DFT results

Task: estimate the PBEsol result for Lu2Pd3ZnSi4 [P-4m2].
Answer: lowest optical phonon at the zone centre (negative if imaginary) 68.97 cm⁻¹

Task: estimate the PBEsol result for Al1 Ru2 Sc2 [Immm] (+0.8% biaxial strain in the (001) plane).
Answer: lowest optical phonon at the zone centre (negative if imaginary) 113.6 cm⁻¹

Task: estimate the r²SCAN result for In1 N3 Sc2 [Immm] (+1.6% biaxial strain in the (010) plane).
Answer: lowest optical phonon at the zone centre (negative if imaginary) 127.7 cm⁻¹, mean lattice thermal conductivity at 300 K 12.61 W/(m K) and mean lattice thermal conductivity at 300 K with a single isotope of each element 12.62 W/(m K)

Task: estimate the r²SCAN result for B4 In1 N5 [Imm2] (at 4.5 GPa).
Answer: lowest optical phonon at the zone centre (negative if imaginary) 161.5 cm⁻¹, mean lattice thermal conductivity at 300 K 66.57 W/(m K) and mean lattice thermal conductivity at 300 K with a single isotope of each element 70.60 W/(m K)

Q: What does GFN1-xTB (tight binding) give for C1 Ge4 Si1 [P3m1] (+1.5% uniaxial strain along [1-100])?
A: The lowest optical phonon at the zone centre (negative if imaginary) is 47.78 cm⁻¹.

Task: estimate the r²SCAN result for Ba4 Cl4 I1 Sb1 [Cm] (+1.5% uniaxial strain along [010]).
Answer: lowest optical phonon at the zone centre (negative if imaginary) 37.86 cm⁻¹, mean electronic relative permittivity 3.845 and long-wavelength refractive index (mean over directions) 1.961

Task: estimate the PET-OMat-S (machine-learned potential) result for Fe2 Pd1 Pt5 [I4/mmm] (remark: not the ground state).
Answer: lowest optical phonon at the zone centre (negative if imaginary) 53.10 cm⁻¹

Task: estimate the PET-OMAD-S (machine-learned potential) result for Ca3 Ge4 In2 [C2/m].
Answer: lowest optical phonon at the zone centre (negative if imaginary) 62.79 cm⁻¹

Q: What does r²SCAN give for Na1 Rb1 S2 Zn1 [C2/c] (+5.4% shear strain between [010] and [100])?
A: The lowest optical phonon at the zone centre (negative if imaginary) is 39.59 cm⁻¹, the mean electronic relative permittivity is 3.721 and the long-wavelength refractive index (mean over directions) is 1.929.

Q: What does PET-OMat-S (machine-learned potential) give for Ag4 Sc5 Tl1 [P4/mmm]?
A: The lowest optical phonon at the zone centre (negative if imaginary) is 41.86 cm⁻¹.

Task: estimate the HSE06 result for vanadium diantimonide [I4/mcm] (-3% biaxial strain in the (110) plane, other dimensions held).
Answer: lowest optical phonon at the zone centre (negative if imaginary) 133.3 cm⁻¹

Q: What does PBEsol give for Al5 Ir2 Ta1 [I4/mmm]?
A: The lowest optical phonon at the zone centre (negative if imaginary) is 98.66 cm⁻¹.